HSE06 hybrid DFT predicts that bromine at the oxygen position (Br$_{\mathrm{O}}$) in Zr$_{33.33}$O$_{66.67}$ glass (remark: this method missed its lab check; a learned potential made the glass; only 2 of 6 sites gave a value) has a standard deviation over sites of the vertical level above valence band (charge -1 to 0) of 0.78 eV.